DFT results

H2 O2 Sr1 (space group No. 62), missing Sr atom (v$_{Sr}$) by r2SCAN with HSE06 band edges (remark: further charges may be stable) => unpaired electrons (charge +3) 1, unpaired electrons (charge +2) 2, unpaired electrons (charge +1) 1, unpaired electrons (charge -1) 1, unpaired electrons (charge -2) 0.00